Computed values

## rhombohedral Hf₃Fe₈Ir (space group R3m)
r2SCAN results
iridium site moment: 0.81 Bohr magnetons

## tetragonal Zn₃SnSeTe₃ (space group P4/mmm)
r2SCAN results
frequency of the lowest Γ-point optical mode (negative values denote imaginary frequencies): -113.7 cm^-1

## Sc5NiPt4 (space group P4/mmm)
r2SCAN results
B_0: 143 GPa

## triclinic TeSO₆ (space group P1̄)
r²SCAN+D4 results
D_calc: 4.14 g/cm3

## Fm3̄m CaF₂(110) with a Pnma SrTa₂O₆(001) overlayer, coincidence cell 2
r²SCAN+rVV10 with HSE06 band edges results
ΔE_v (SrTa₂O₆ relative to CaF₂): 2.11 eV
ΔE_c (SrTa₂O₆ relative to CaF₂): -2.58 eV

## monoclinic Zr(H₂PO₄)(PO₄)·2H₂O (space group P2₁)
r²SCAN+rVV10 results
E_f: -2.02 eV per atom
expt.: Zr(HPO4)2(H2O)2 (phase not stated): formation enthalpy -2.0408 eV/atom (298 K)

## hexagonal Y₃NiIn₂Ga₃ (space group P6̄2m)
r2SCAN results
rigidity modulus: 42.5 GPa
modulus of elasticity: 107 GPa
Poisson coefficient: 0.26
D_calc: 6.66 g/cm3
bulk modulus under hydrostatic loading: 74.7 GPa
universal elastic anisotropy index: 1.2

## orthorhombic CCl₂F₂ (space group Fdd2)
r²SCAN+rVV10 results
EFG tensor eigenvalue V_zz for C: 1.17 ×10²¹ V/m²
C-site field-gradient asymmetry parameter: 0.82
EFG tensor eigenvalue V_zz for Cl: 39.0 ×10²¹ V/m²
Cl-site field-gradient asymmetry parameter: 0.00
Cl quadrupolar coupling magnitude: 77.1 MHz
highest nuclear quadrupole resonance frequency of chlorine: 38.6 MHz

## MnNi₂Al₃, (110) thin film, ca. 8 Å thick
HSEsol results
density of states within about 0.2 eV of the Fermi energy: 0.283 states/eV per atom
electron spin polarization in an energy window around E_F: -22.97 %
maximum atom-resolved spin moment: 3.842 Bohr magnetons

## Ba3Pt2ZrO9 (space group P63/mmc), at 300 K
r2SCAN results
frequency at which the normalised accumulated lattice thermal conductivity reaches 50%: 56 cm^-1
frequency at which the normalised accumulated lattice thermal conductivity reaches 90%: 261 cm^-1

## hexagonal Sc₂SbBi (space group P6₃/mmc), P_Sb, 25% P-doped
WC+SOC results
density of states within about 0.4 eV of the Fermi energy: 0.358 states/eV per atom

## trigonal CaMg₃Zn₂P₄ (space group P3̄m1)
r2SCAN results
total magnetic moment per atom: 0.00 μB per atom